[r2SCAN+U] CsCoRu2O8 (R-3, no. 148): calculated insulating-spin bandgap = 2.07 eV
[r2SCAN+rVV10] K3Cr2HfSe6 (C2/m): calculated insulating-spin bandgap = 1.94 eV
[r2SCAN+U] Cr(PO4)(OH) (P-1, no. 2): calculated insulating-spin bandgap = 3.08 eV